- K₂MgCdAs₂ (Ibam): HSEsol total magnetic moment 0.00 μB per formula unit
- Ca₃GdAgPd₁₁O₁₆ (Cm): DFT (r2SCAN) (remark: the magnetic order is undecided) magnetic moment 6.99 μB/formula unit
- V2SSe3 (Pmm2): r2SCAN+D3(BJ) (remark: another spin order may be lower) magnetic moment 1.99 μB/formula unit
- GdCo3B2 (P6/mmm): DFT (r2SCAN) (remark: the magnetic order is undecided) total magnetic moment 0.00 μB per formula unit
- Zn₂OS (I4̄2d): DFT (r2SCAN) magnetic moment 0.00 μB per formula unit
- CuV₃O₈ (C2/m): DFT (r2SCAN) (remark: doubtful: the result may have an error that comes from the set-up or the analysis) total magnetic moment per formula unit 0.00 μB
- AlGeTe (R-3m): vdW-DF-cx net magnetic moment 0.00 μB per formula unit
- pyrite-type RhSe₂: DFT (PBE) net moment 0.00 μB/formula unit
- Zn16Ge8Si7BN32 (P1): r2SCANh (remark: the magnetic order is undecided) magnetic moment 1.00 μB per formula unit
- MnCoAs4 (P2/m): DFT (PBEsol) (remark: another spin order may be lower) net magnetisation per formula unit 0.83 μ_B
- Mg5FeRh6 (Immm): DFT (r2SCAN) magnetic moment 0.00 μB/formula unit
- Rh₃Te₂ (Cmcm): DFT (r2SCAN) magnetic moment 0.00 μB/formula unit
- Sn₃Te (P4/mmm): r2SCAN+rVV10 total magnetic moment 0.00 μB per formula unit
- KGeP (P63mc): r2SCAN+rVV10 total spin moment per formula unit 0.00 μB
- CoFe (P-3m1): hybrid DFT (HSE06) total magnetic moment 4.95 μB per formula unit
- ReAsS (Pmn2₁): DFT (r2SCAN) net moment 0.00 μB/formula unit